Crystal	Symmetry	System	Method	Remark	Result	observed
Ba4 Ir1 Sr1	C2/c	-	DFT (r2SCAN)	-	plasma energy 1.44 eV; rms band velocity at the Fermi level 2.18 ×10⁵ m/s; resistivity–mean free path product (ρλ) 57.3 ×10⁻¹⁶ Ω m²; largest intraband plasma frequency 1.78 eV; resistivity scaling figure of merit ρλ for the best axis 39.9 ×10⁻¹⁶ Ω m²	-
ZB gallium arsenide	-	-	DFT (LDA)	of the electrons alone, at long wavelengths	real part of the refractive index 3.74; linear birefringence 0.000	refractive index = 3.5 (approximate)
BaSrW2O8	I-4	-	TM	doubtful	conduction-band effective mass 1.90 mₑ	-
Cr1 O6 Os1 Rb1	P312	-	DFT (r2SCAN)	-	effective mass of conduction electrons within the a–b plane 24 mₑ; effective electron mass in the c direction 25 mₑ	-
beta-zirconium monosilicide	-	absolute temperature 600 K	DFT (r2SCAN)	-	force from third-order IFCs as % of that from second-order IFCs at classical thermal displacements 17; 4ph percentage of the scattering rate of heat-carrying modes 5; percent of lattice heat conduction due to interband phonon tunneling 1	-
Al4 Cu1 Pd2	R-3m	-	DFT (r2SCAN)	-	V/N 15.1 Å3/atom	-
Ni3CuSi6	R-3m	-	DFT (r2SCAN)	-	CIELAB lightness L* 75; color coordinate a* 0.00; b* value 2; C* 2	-
Rb2KPu3O12	R-3m	-	r2SCAN+U	-	Pu 5f electron count per atom (filled states) 4.8; Pu 5f-band center vs. VBM (occupied states) -1.98 eV; O 2p electron count per atom (filled states) 4.4; O 2p-band center vs. VBM (occupied states) -2.28 eV	-
chalcopyrite silver gallium selenide	I-42d	native Se interstitial	DD-RSH-CAM	-	transition level ε(1+/0) measured from the VBM 0.47 eV; transition level ε(1+/0) measured down from the CBM 1.39 eV	-
Ba3 Ge2 N2	P2<sub>1</sub>/m	-	DFT (r2SCAN)	-	net magnetic moment μ 0.00 μ_B/atom	-
As1 Pd1 Se1	Pbcn	-	Meep, on r2SCAN+rVV10 with the gap of HSE06	-	wire-grid polarizer extinction ratio at 365 nm 39.0 dB; pass-axis transmittance of the wire grid at 365 nm 62 %	-
B4 Ir3 Rh2 Y2	Fmmm	-	DFT (r2SCAN)	metallic, and in good metals electrons carry most of the heat	Pugh's ratio B/G 1.98; compressional wave velocity 5.74 km/s; transverse sound velocity 3.15 km/s; average acoustic velocity 3.52 km/s; Θ<sub>D</sub> 438 K; minimum lattice thermal conductivity κ<sub>min</sub> 1.2 W/mK	-
Ba1 Cu1 S3 Sm1	Cmcm	-	r2SCAN + spin-orbit coupling	-	intrinsic S<sub>aa</sub>(900 K) -478 μV K⁻¹; thermopower S (undoped, b direction, 900 K) -506 μV K⁻¹; Seebeck coefficient S<sub>c</sub> of the undoped material at 900 K -333 μV K⁻¹	-
HfTi2Pt4P4	I-42m	-	DFT (r2SCAN)	-	lowest zone-centre optic mode frequency (negative when imaginary) 84.35 1/cm; lattice thermal conductivity at 300 K, averaged over x, y and z 6.170 W/mK; phonon thermal conductivity perpendicular to the c-axis at 300 K 6.490 W/mK; c-axis phonon thermal conductivity κ<sub>ph</sub> at T = 300 K 5.530 W/mK; orientation-averaged phonon thermal conductivity at 300 K for isotopically pure material 6.192 W/mK	-
Br6 Hg2 Pa1 Rb1	P2<sub>1</sub>/c	-	r2SCAN+rVV10	-	shortest Pa–Br distance 2.71 Å; shortest Rb–Br distance 3.41 Å; shortest Hg–Br distance 3.46 Å	-
Cu1 O2 Sc1	P-42<sub>1</sub>m	-	DFT-PBEsol	doubtful	ε<sub>s</sub> 32.1	-